DFT results

At the DFT (r2SCAN) level, Al₂Fe₃Ga (P4/mmm, #123) (remark: doubtful: it relaxed to a cell whose proportions differ from the given one's by over 8%) shows a unit-cell volume (Z = 1) of 75.77 Å³. At the r²SCAN-L level, Cd₄Mg₂SeTe₅ (P3m1, #156) shows a unit-cell volume (12 atoms) of 402.6 Å³. At the PET-OMat-S (machine-learned potential) level, As₄CMoTi₄ (P3m1, #156) shows a unit-cell volume (Z = 1) of 155.1 Å³. According to PET-MAD-S 1.6 (machine-learned potential), IrSn4 (P4/nbm) has a unit-cell volume of 230.4 Å³ and a number of formula units Z of 2. According to rigid-ion Morse (force field), GeO₈Si₂Zr (C2, #5) has a unit-cell volume of 386.5 Å³, a number of formula units Z of 2 and a volume per atom of 16.10 Å³. At the MACE-MPA-0 (machine-learned potential) level, Te₈WZr (P422, #89) shows a unit-cell volume (Z = 1) of 302.1 Å³. According to PET-OMAD-S (machine-learned potential), Pb₅SSe₃Te (R3m, #160) has a unit-cell volume (hexagonal axes, 30 atoms) of 864.6 Å³. According to Stillinger-Weber (force field), Hg₄SSe₂Te (P4̄m2, #115) has a unit-cell volume (8 atoms) of 228.9 Å³ and a volume per atom of 28.62 Å³.